Calculated properties

ZrPt6Cu5 in Cmmm by r²SCAN => Zr-site V_zz -4.99 ×10²¹ V/m², asymmetry parameter η of the Zr EFG tensor 0.47, magnitude of the Zr quadrupole coupling constant 21.2 MHz, highest zero-field quadrupole resonance frequency of the Zr nuclei 6.12 MHz
ZrRuMnAl in F-43m, No. 216 by PBEsol (remark: without LO-TO splitting) => top zone-centre optical mode 299 cm^-1
FeZr(PO4)3 in Pna2_1, No. 33 by r2SCAN+U => density of states effective mass for electrons 12 m_0, N_c at 300 K 1e+21 per cm³, energy separation to the next conduction band of the same spin 0.00 eV, effective mass of holes 36 m_0, valence-band density-of-states effective mass 9.3 m_0, N_v at 300 K 7.1e+20 per cm³
Cu2Fe2Ge4O13 in P2_1/m, No. 11 by r2SCAN+U => stiffness matrix element C11 141 GPa, stiffness matrix element C12 55.4 GPa, stiffness matrix element C13 72.5 GPa, stiffness matrix element C22 114 GPa, stiffness matrix element C23 73.3 GPa, stiffness matrix element C33 287 GPa